Within r2SCAN, zinc tin oxide (ZnSn<sub>3</sub>O<sub>7</sub>) in P6<sub>3</sub>, #173 is found to have a unit cell volume of 262.0 Å³ and a number of formula units Z of 2.